Simulation summary

Rh₂AuGe₄ (space group R-3m)
functional: r2SCAN
resistivity times mean free path along worst axis: 16.2 ×10⁻¹⁶ Ω m²